{"formula": "monoclinic LiAuI4", "sg": "#14", "xc": "HSE06+D3", "volume of the unit cell [Å³]": 374.0, "number of atoms in the cell": 12, "volume per atom [Å³]": 31.17}
{"formula": "Sc3YIn2N6", "sg": "C2/m", "xc": "CHGNet 0.3.0+D3(BJ) (machine-learned potential)", "unit cell volume [Å³]": 292.9, "number of formula units Z": 2}
{"formula": "CaPdF6", "sg": "R-3", "xc": "r2SCAN+U", "volume of the conventional unit cell (hexagonal axes) [Å³]": 341.3, "number of atoms in the cell": 24}
{"formula": "Sr2CdBiSb", "sg": "Cmc21", "xc": "GGA-PBEsol", "cell volume V (Z = 4) [Å³]": 663.2, "volume per atom [Å³]": 33.16}